Calculated properties

strontium zinc aluminum silicide SrZn₂AlSi [Imm2, no. 44] by LDA -> unit cell volume 181.8 Å³, number of formula units Z 2